crystal & space group & system & method & remark & threshold energy hν for an absorption coefficient of 1 per micron [eV] \\
\hline
BiTeI & #156 & - & r²SCAN+rVV10 with independent particles and r²SCAN+rVV10's gap, where absorption reaches 1 per μm & by direct transitions alone, 0.09 eV above the indirect gap & 1.56 \\
K2AsP2 & #69 & - & r²SCAN+rVV10 with independent particles and HSE06's gap, where absorption reaches 1 per μm & - & 1.35 \\
SiSe2 & #122 & gap: HSE06, wavelength: 589, thickness: 500 & r²SCAN+rVV10 with independent particles and HSE06's gap, where absorption reaches 1 per μm & by direct transitions alone, 0.36 eV above the indirect gap & 3.64 \\
ordered Ga0.75Al1.25O3 & #146 & gap: HSE06, wavelength: 589, thickness: 500 & r²SCAN with independent particles and HSE06's gap, where absorption reaches 1 per μm & by direct transitions alone, 0.11 eV above the indirect gap & 6.54 \\
Rb2Se2 & P-62m & - & r²SCAN+rVV10 with independent particles and HSE06's gap, where absorption reaches 1 per μm & by direct transitions alone, 2.04 eV above the indirect gap & 3.92 \\
Ba2PdO3 & #71 & - & r²SCAN with independent particles and r²SCAN's gap, where absorption reaches 1 per μm & by direct transitions alone, 1.59 eV above the indirect gap & 1.88 \\
Hg3Ta2O2F8 & #1 & - & r²SCAN+rVV10 with independent particles and HSE06's gap, where absorption reaches 1 per μm & by direct transitions alone, 0.03 eV above the indirect gap & 2.26 \\
CsSnP & #156 & gap: HSE06, wavelength: 589, thickness: 500 & r²SCAN with independent particles and HSE06's gap, where absorption reaches 1 per μm & - & 1.14 \\